Calculated properties

ordered Ge₀.₁₂₅Sn₀.₈₇₅ (P-43m, no. 215) / GFN1-xTB (tight binding) / unit-cell volume (8 atoms): 261.2 Å³ / volume per atom: 32.65 Å³
Ta₂Nb₃As₅ (R-3m, no. 166) / LDA / volume of the unit cell (hexagonal axes): 528.9 Å³ / number of formula units Z: 3
YSc₂SnC (P4/mmm, no. 123) / HSE06 / unit cell volume: 100.2 Å³ / number of atoms in the cell: 5
lead metastannate (PbSnO₃) (P4mm, no. 99) / GGA-PBEsol / cell volume: 68.73 Å³ / number of atoms in the cell: 5
Al4Se3S2 (C2/m) / PET-MAD-S 1.6 (machine-learned potential) / unit-cell volume: 350.1 Å³ / number of formula units Z: 2
In₂Ga₂Al₃P₇ (R3m, no. 160) / GGA-PBEsol / cell volume V (hexagonal axes, Z = 3): 911.8 Å³
Ca₃SeC₃ (Cmmm, no. 65) / HSE06 / volume of the conventional unit cell (Z = 2): 295.0 Å³ / volume per atom: 21.07 Å³
Ru₂CuAl₄ (I4/mmm, no. 139) / GGA-PBEsol / cell volume V: 197.4 Å³ / number of atoms in the cell: 14 / volume per atom: 14.10 Å³
NiCu2 (I4/mmm) / GGA-PBE / volume of the conventional unit cell (6 atoms): 69.25 Å³ / volume per atom: 11.54 Å³
Pb₄S₃Te (Cmmm, no. 65) / r²SCAN / conventional cell volume: 458.9 Å³ / number of formula units Z: 2
BaSiS₃ (C2/m, no. 12) / r²SCANh / cell volume V: 507.5 Å³ / number of formula units Z: 4
scheelite-type yttrium orthovanadate / OFR2 / volume of the unit cell: 279.6 Å³ / number of atoms in the cell: 24 / volume per atom: 11.65 Å³